crystal & space group & theory & unit cell volume (Z = 2) [Å³] \\
\hline
La6Rh2In & C2/m & DFT (r2SCAN) & 534.2 \\